Simulation summary

When orthorhombic AgBi₂SnSe₅ (Cmc2₁) is calculated with r2SCAN+rVV10, the average Bader volume per Ag atom is 21.8 Å³, the average Bader volume per Bi atom is 25.6 Å³, the average Bader volume per Sn atom is 20.4 Å³ and the average Bader volume per Se atom is 30.0 Å³.

We ran r2SCAN on Ir2AgB2 (I4/mmm) and found that its orbital-resolved DOS at EF for Ir 5d (eV⁻¹ per Ir atom) is 0.31, its orbital-resolved DOS at EF for Ag 4d (eV⁻¹ per Ag atom) is 0.072 and its orbital-resolved DOS at EF for B 2p (eV⁻¹ per B atom) is 0.13.

We ran r2SCAN on Ca2Pt4InGa3 (P-4m2) and found that its E_f is -0.91 eV atom⁻¹.

We ran r2SCAN on YIr3Ge2 (P6/mmm) and found that its orbital-resolved DOS at EF for Y 4d (eV⁻¹ per Y atom) is 0.20, its orbital-resolved DOS at EF for Ir 5d (eV⁻¹ per Ir atom) is 0.25, its orbital-resolved DOS at EF for Ge 4s (eV⁻¹ per Ge atom) is 0.023 and its orbital-resolved DOS at EF for Ge 4p (eV⁻¹ per Ge atom) is 0.13.

When FeN4 (P-1) is calculated with MVS, the near-Fermi-level density of states (DOS, window half-width ≈ 0.2 eV) is 0.267 states/eV per atom and the maximum spin magnetic moment on a single atom is 0.002 μB.

When Y2Pt6Ga (C2/m) is calculated with r2SCAN, the shortest Pt–Ga bond length is 2.48 Å and the shortest Y–Pt bond length is 2.96 Å.

When Cu3NiTeSe3 (R3m) is calculated with LDA, the near-Fermi-level density of states (DOS, window half-width ≈ 0.4 eV) is 0.778 states/eV per atom.

When trigonal Cs₂PtIr₂Te₆ (P3̄1m) is calculated with r2SCAN+rVV10, the magnetic moment per atom is 0.00 μ_B/atom.